We ran PET-MAD corrected by r2SCAN, by thermodynamic integration on NbSb2 [C2/m] and found that its heat of fusion by a potential corrected by DFT is 102.0 kJ/mol, its change of volume on melting by a potential corrected by DFT is 23.2 % and its melting point is 1437 K.

We ran PET-MAD corrected by r2SCAN, by thermodynamic integration on orthorhombic LaTaO$_4$ and found that its heat of fusion by a potential corrected by DFT is 78.0 kJ/mol, its change of volume on melting by a potential corrected by DFT is 9.5 % and its melting point is 1859 K.